Calculated properties

| Crystal | Symmetry | Case | Method | Remark | Result |
|---|---|---|---|---|---|
| I4/mcm Pt3Ge(101) on P-3m1 MgO2H2(0001) | - | - | r2SCAN+rVV10 | - | minimum interfacial distance 2.54 angstrom; interface dipole potential step ΔV 1.01 eV |
| YPd2Al2 | I4/mmm | - | DFT-r2SCAN | - | Y 4d orbital occupancy per atom 1.8; occupied Y 4d band centre relative to E<sub>F</sub> -2.35 eV; Pd 4d orbital occupancy per atom 9.3; occupied Pd 4d band centre relative to E<sub>F</sub> -3.89 eV; Al 3p orbital occupancy per atom 2.2; occupied Al 3p band centre relative to E<sub>F</sub> -3.44 eV |
| BaRuIrB<sub>2</sub> | I-4m2 | - | DFT-r2SCAN | - | L* 66; a* -3; CIELAB b* 3; chroma C* 4 |
| CaLaBi<sub>6</sub> | P4/mmm | - | r2SCAN+rVV10 | - | bare intraband plasma frequency ħω_p 6.16 eV; lowest plasmon energy ħω_pl 13.42 eV; plasmonic FOM (−Re ε/Im ε) at 633 nm 0.82; total solar absorptance of an opaque surface 28 %; light transmittance τ<sub>v</sub> of a 10 nm layer 20 %; hyperbolic window width 0.00 eV |
| MnCoSi2 | P21 | (100) surface | DFT-r2SCAN | - | surface energy 1.98 J/m2 |
| CoSb3 | Im-3 | holes | HSE06 + spin-orbit coupling | - | S at carrier concentration 1e+18 cm⁻³ and T = 600 K 332 μV K⁻¹; S at carrier concentration 1e+19 cm⁻³ and T = 600 K 162 μV K⁻¹; S at carrier concentration 1e+20 cm⁻³ and T = 600 K 112 μV K⁻¹ |
| KCu4F8 | C2/m | - | r2SCAN+U | - | Cu 3d projected DOS at the Fermi level (states/eV per Cu atom) 2.63; F 2p projected DOS at the Fermi level (states/eV per F atom) 0.26 |
| MgPtAl5 | P4/mmm | - | OFR2 | - | electronic density of states near the Fermi level (within about 0.4 eV) 0.332 states/eV per atom |
| ordered Zn<sub>2</sub>Si<sub>0.5</sub>Ge<sub>0.5</sub>O<sub>4</sub> | C2/m | - | SevenNet-l3i5+D3(BJ) (machine-learned potential) | - | minimum optical phonon frequency ω<sub>min</sub> at the Γ point (imaginary modes negative) 85.87 1/cm |
| Hf2PtCu3 | P4mm | - | DFT-r2SCAN | - | Fermi-level DOS including spin-orbit effects 0.32 per eV per atom; cohesion energy calculated with SO coupling 5.26 eV atom⁻¹ |
| Ho1 P2 Ru2 | I4/mmm | Ru-99 Moessbauer spectrometry | DFT-r2SCAN | - | Ru Mössbauer shift δ (w.r.t. Ru metal) -0.44 mm/s; Ru quadrupole coupling constant 0.02 mm/s; EFG tensor eigenvalue V<sub>zz</sub> for Ru 0.22 ×10²¹ V/m²; EFG asymmetry (Ru) 0.00 |
| Ca<sub>7</sub>Ni<sub>4</sub>Si<sub>13</sub> | P4/m | - | DFT-r2SCAN | - | worst-axis ρ<sub>0λ</sub> 56.6 ×10⁻¹⁶ Ω m² |
| ordered Mg<sub>0.5</sub>Zn<sub>1.5</sub>Pd | P6/mmm | - | r2SCAN+rVV10 | - | volume 15.8 Å³ per atom |
| Zn<sub>2</sub>VO<sub>3</sub>(PO<sub>4</sub>) | Cm | valence-band holes | r2SCAN + spin-orbit coupling | - | highest power factor normalised by the relaxation time at 300 K 6.6 ×10¹⁰ W/(m K² s); highest power factor normalised by the relaxation time at 600 K 15 ×10¹⁰ W/(m K² s); highest power factor normalised by the relaxation time at 900 K 22 ×10¹⁰ W/(m K² s) |
| Sc<sub>2</sub>PtGe | Amm2 | - | DFT-r2SCAN | - | B<sub>0</sub> 115 GPa |
| HfTi<sub>2</sub>Ni | P4/mmm | - | DFT-r2SCAN | - | EFG tensor eigenvalue V<sub>zz</sub> for Hf 1.73 ×10²¹ V/m²; EFG asymmetry (Hf) 0.00; Hf NQCC (absolute value) 141 MHz; highest nuclear quadrupole resonance frequency of hafnium 30.2 MHz; EFG tensor eigenvalue V<sub>zz</sub> for Ti 1.63 ×10²¹ V/m²; EFG asymmetry (Ti) 0.00 |
| Ba<sub>3</sub>Si<sub>6</sub>O<sub>12</sub>N<sub>2</sub> (0001) surface | P-3 | - | DFT-r2SCAN | may be polar | surface energy 1.34 J/m2 |
| laurionite-type Ba(OH)I | - | - | r2SCAN+rVV10 | - | RMS atomic displacement (Ba, a axis, 298 K) 0.131 angstrom; root mean square displacement (RMSD) of Ba along the crystallographic b axis at 298 K 0.110 angstrom; root-mean-square displacement of barium along the c axis at 298 K 0.155 angstrom; RMS atomic displacement (O, a axis, 298 K) 0.135 angstrom; root mean square displacement (RMSD) of O along the crystallographic b axis at 298 K 0.123 angstrom; root-mean-square displacement of oxygen along the c axis at 298 K 0.152 angstrom |
| Zn<sub>3</sub>P<sub>2</sub>S<sub>8</sub> | P-4n2 | H<sub>i</sub> | DFT-HSE06 | - | (1-/1+) transition level above the valence band 2.03 eV; (1-/1+) transition level below the conduction band 1.43 eV |
| fibrous red P (-221) surface | P-1 | outermost layer P (out of 6 P), subsurface 3 P (out of 7 P), 4 P, 4 P (out of 7 P), 5 P (out of 6 P) and 8 P, from the bulk band edges | r2SCAN+rVV10 | - | surface ionization potential (IP) 5.77 eV |
| C<sub>7</sub>H<sub>8</sub>Se | P2<sub>1</sub> | - | HSE06+D3 | - | calculated minimum direct band gap 4.416 eV; hole eff. mass (directional harmonic avg.) 3.556 m0 |
| KTlS<sub>3</sub> | Cmc2<sub>1</sub> | - | r2SCAN+rVV10 | - | energy above the convex hull 17 meV per atom; cohesive energy of the solid 3.12 eV atom⁻¹; calculated density 4.34 g/cm^3; formation energy per atom including spin-orbit coupling -0.593 eV atom⁻¹ |
| BaSrCdLaTe<sub>4</sub> | P2/m | - | PET-OMat-S (machine-learned potential) | - | B<sub>0</sub> 31 GPa |
| ZrNiSn | P63mc | - | DFT-r2SCAN | - | worst-axis ρ<sub>0λ</sub> 113 ×10⁻¹⁶ Ω m² |
| AuSnAs | R3m | - | DFT (LDA) | doubtful | average high-frequency dielectric constant 13.36; orientationally averaged refractive index in the long-wavelength limit 3.655 |
| Ta<sub>2</sub>W<sub>2</sub>Co<sub>2</sub>PbSn | Cmcm | - | DFT-r2SCAN | - | calculated density 12.95 g/cm^3; cohesive energy of the solid 5.94 eV atom⁻¹; density of states at the Fermi level 0.372 per eV per atom |
| C<sub>5</sub>H<sub>4</sub>P<sub>2</sub>O<sub>3</sub>Te<sub>2</sub> | P-1 | - | vdW-DF3-opt1 | - | calculated electronic band gap 0.89 eV |
| Sc<sub>11</sub>Pt<sub>4</sub>Al<sub>9</sub> | Cmmm | - | DFT-r2SCAN | - | L* 79; a* 0.00; CIELAB b* 1; chroma C* 1 |
| double perovskite La<sub>2</sub>MgPtO<sub>6</sub> | - | - | DFT-HSE06 | - | high-frequency dielectric constant 4.64; real part of the refractive index 2.15; birefringence δ 0.030; R (below E<sub>g</sub>) 0.134; electronic polarizability 16.3 Å³ per formula unit |
| Zr<sub>4</sub>Ni<sub>3</sub>Al<sub>16</sub> | P4/mmm | - | DFT-r2SCAN | - | Im ε<sub>inter</sub> at ħω = 3 eV 15; Im ε<sub>inter</sub> at ħω = 5 eV 12 |
| GeAs | R3m | at 600 K | r2SCAN+rVV10 | - | frequency at 50% cumulative lattice thermal conductivity 62 1/cm; frequency at 90% cumulative lattice thermal conductivity 108 1/cm |
| YBiO<sub>2</sub>S | P3m1 | - | DFT-r2SCAN | - | EFG tensor eigenvalue V<sub>zz</sub> for S 2.76 ×10²¹ V/m²; EFG asymmetry (S) 0.00; S NQCC (absolute value) 4.63 MHz; highest nuclear quadrupole resonance frequency of sulfur 2.31 MHz |